1. GeSiTa2Zr2 in P4mm: HSE06 volume of the conventional unit cell 106.9 Å³, number of atoms in the cell 6
2. Sc2PtZn in Fm-3m: GGA-PBE conventional cell volume 291.6 Å³, number of atoms in the cell 16